Calculated properties

1. BPS4 (I222): r2SCAN+D3(BJ) volume of the unit cell (Z = 2) 258.6 Å³
2. AlCuIrNb (F-43m): r²SCAN volume of the unit cell 233.8 Å³, number of atoms in the cell 16
3. AlSe (P63/mmc): r2SCAN+rVV10 volume of the unit cell 200.3 Å³, number of formula units Z 4
4. ordered TiIn0.5Al1.5 (Cmmm): r²SCAN volume of the unit cell (12 atoms) 202.4 Å³
5. InNSc (Pmmn): r²SCAN volume of the unit cell (Z = 26) 1275 Å³
6. C3N4 (Cmcm): r2SCAN+rVV10 volume of the unit cell 536.5 Å³, number of atoms in the cell 56
7. NbY (P-6m2): GGA-PBEsol volume of the unit cell 44.99 Å³, number of formula units Z 1, volume per atom 22.49 Å³
8. BeMoN2 (P63mc): r²SCAN volume of the unit cell (8 atoms) 70.32 Å³, volume per atom 8.790 Å³
9. Cr5Ga2Hf (P-4m2): r²SCAN volume of the unit cell 105.3 Å³, number of formula units Z 1, volume per atom 13.16 Å³
10. AlInSb2 (P-4m2): r2SCAN+rVV10 volume of the unit cell 127.0 Å³, number of formula units Z 1
11. Al3Cu3Ni2 (P-6m2): EAM (force field) volume of the unit cell 115.1 Å³, number of atoms in the cell 8, volume per atom 14.39 Å³
12. Ag9Al5Zn (R3): GGA-PBEsol volume of the unit cell (hexagonal axes) 785.9 Å³, number of formula units Z 3
13. LiMn2Ti2VO8 (P43212): r2SCAN+U volume of the unit cell 618.2 Å³, number of atoms in the cell 56
14. Ba2SrV2O8 (R-3m): GAM volume of the unit cell (hexagonal axes, 39 atoms) 631.3 Å³
15. Mo3N5TaW (P3m1): GGA-PBEsol volume of the unit cell (10 atoms) 100.8 Å³
16. AgGaTe4Zn2 (I-42m): r²SCAN volume of the unit cell (Z = 2) 473.6 Å³, volume per atom 29.60 Å³
17. InSc2Y (I-4m2): r²SCAN volume of the unit cell (8 atoms) 201.4 Å³
18. zinc-blende CdS: Stillinger-Weber (force field) volume of the unit cell 198.7 Å³, number of atoms in the cell 8, volume per atom 24.83 Å³
19. SrPdCdGa2 (P4/nmm): PET-OMat-S (machine-learned potential) volume of the unit cell 224.8 Å³, number of formula units Z 2
20. Cd2HgSSe2 (P3m1): PBEsol+D3(BJ) volume of the unit cell 161.9 Å³, number of atoms in the cell 6, volume per atom 26.99 Å³
21. Ge2Bi2Te5 (R3m): rev-vdW-DF2 volume of the unit cell (hexagonal axes, 27 atoms) 859.2 Å³, volume per atom 31.82 Å³
22. RbK2IrH6 (Fm-3m): r²SCAN volume of the unit cell (Z = 4) 613.2 Å³, volume per atom 15.33 Å³
23. Cr3GaO (Pm-3m): GGA-PBE volume of the unit cell (5 atoms) 56.23 Å³
24. N6SSb4 (Pnnm): GGA-PBEsol volume of the unit cell 466.3 Å³, number of formula units Z 2
25. Ba3PtSn3 (C2/m): r²SCAN volume of the unit cell (Z = 4) 967.1 Å³
26. Au3Ga3Sn2 (Pmm2): PET-OMAD-S (machine-learned potential) volume of the unit cell (Z = 1) 175.6 Å³
27. cubic Ge2In2O7: HSE volume of the unit cell 917.8 Å³, number of atoms in the cell 88
28. Ge2W (I4/mmm): PBE+D3(BJ) volume of the unit cell (6 atoms) 89.85 Å³
29. CdTe2Zn (I-42d): r2SCAN+rVV10 volume of the unit cell 498.6 Å³, number of formula units Z 4, volume per atom 31.16 Å³
30. CdNi6O8Sr (Pm-3): OFR2 volume of the unit cell 162.3 Å³, number of atoms in the cell 16
31. C3MoSi2 (I-4m2): r²SCAN volume of the unit cell 135.1 Å³, number of atoms in the cell 12
32. Li4Na2S3 (I4/mmm): r2SCAN+rVV10 volume of the unit cell (Z = 2) 297.9 Å³